formula & space group & functional & first peak position above the first inflection point [eV] \\
\hline
V$_2$Al$_4$O$_9$ & P-3c1, #165 & r2SCAN meta-GGA & 1.3 \\